Computed values

When γ′-Fe4N in Pm-3m is calculated with AM05, the magnetic moment is 9.94 μB per formula unit.

When monoclinic Rb4CO2(C2O4)2 in P2/m is calculated with r2SCAN, the magnetic moment is 0.00 μB per formula unit.

When triclinic LaAg2CuF8 in P-1 is calculated with r2SCAN, the magnetic moment is 0.00 μB per formula unit.

When Fe5Al4Si in P4/mmm is calculated with BLYP, the magnetic moment is 2.13 μB per formula unit.